Calculations on trigonal TaMoSiC3 [P3m1] with PBEsol+DMFT yield an electronic specific heat coefficient of 7.548 mJ/(mol K²).